Computed values

We ran r2SCAN on W4CrFePtCu (I4/mmm) and found that its density is 16.02 g/cm³, its energy above competing phases is 218 meV/atom, its cohesive energy is 6.10 eV/atom and its states at Fermi level is 0.46 per eV per atom.